Simulation summary

MgCu₂₃Al₈ (#225) by r2SCAN meta-GGA → magnetic moment 0.00 μB/formula unit
Ag₁₅Hg₂Al₁₅O₃₂ (#12) by r2SCAN meta-GGA → magnetic moment 0.00 μB/formula unit
PrFe₃CoSi₄ (#139) by r2SCAN meta-GGA (remark: 4f moments left out) → magnetic moment 0.00 μB/formula unit
Sr₄O₃ (#129) by r2SCAN meta-GGA → magnetic moment 0.32 μB/formula unit
VFeB4 (P6/mmm) by r2SCAN meta-GGA → magnetic moment 0.00 μB/formula unit
Ba₅P₄ (#62) by r2SCAN+rVV10 → magnetic moment 0.00 μB/formula unit
SrNi₂F₆ (#162) by r2SCAN meta-GGA (remark: the magnetic order is undecided) → magnetic moment 4.00 μB/formula unit
KNaCo4As4 (P4/mmm) by r2SCAN meta-GGA → magnetic moment 0.00 μB/formula unit